Computed values

[r2SCAN] sodium hexafluorostannate (P-31m, no. 162): lowest q = 0 optical phonon frequency ν_opt (minus sign if imaginary) = 72.60 cm^-1, mean clamped-ion dielectric constant = 1.957, directionally averaged long-wavelength refractive index = 1.399, birefringence n∥ − n⊥ relative to the optic axis = 0.002
[GFN1-xTB (tight binding)] rock-salt indium nitride, uniaxial strain ε = +1% along [111]: lowest q = 0 optical phonon frequency ν_opt (minus sign if imaginary) = 253.7 cm^-1
[PBEsol] La4Au3Li intermetallic (Pmm2, no. 25): lowest q = 0 optical phonon frequency ν_opt (minus sign if imaginary) = 12.30 cm^-1
[MACE-MPA-0 (machine-learned potential)] L21 HfCo2Ga, uniaxial strain ε = -2% along [111]: lowest q = 0 optical phonon frequency ν_opt (minus sign if imaginary) = 186.4 cm^-1